When tetragonal ZnBeS2 in P-4m2 is calculated with r2SCAN, the m_h (∥ ab) is 0.63 mₑ and the hole effective mass along the c axis is 0.75 mₑ.
We ran r2SCAN+rVV10 on monoclinic Ag3TcBr7 in Cm and found that its m_h* along b is 1.0 mₑ, its hole effective mass at 22° from [101] is 3.2 mₑ and its hole effective mass at 5° from [10−1] is 5.7 mₑ.
When hexagonal dysprosium hexacyanocobaltate(III) in P63/mmc is calculated with r2SCAN, the m_h (∥ ab) is 9.6 mₑ and the hole effective mass along the c axis is 2.2 mₑ.
We ran r2SCAN+rVV10 on trigonal Hg3ZrS2Cl6 in P-3m1 and found that its m_h (∥ ab) is 1.8 mₑ and its hole effective mass along the c axis is 1.6 mₑ.